DFT results

Task: estimate the r2SCAN meta-GGA result for CaPdGa4 in Pmma.
Answer: CIELAB lightness L* 86, a* -1, b* (CIELAB color) 0.00 and chroma in the CIE L*a*b* colour space 1

Q: What does r2SCAN+U give for the (021) Ba₃MnSb₂O₉ surface in No. 15 (BaO termination above a half layer of Mn and Ba₂O₆)?
A: The calculated surface gap is 0.80 eV.